Computed values

rSCAN run on BaAuLiGe2 in I-4m2 finished: density of states within about 0.2 eV of the Fermi level = 0.402 states/eV per atom
r2SCAN meta-GGA run on amorphous In2O3, Ge on In's site, mean over sites (remark: the same calculation in HSE06 failed its lab check; a learned potential made the glass; only 1 of 6 sites gave a value) finished: transition level above valence band (+1/0) = 2.23 eV, transition level above valence band (0/-1) = 1.28 eV, transition level above valence band (+1/-1) = 1.76 eV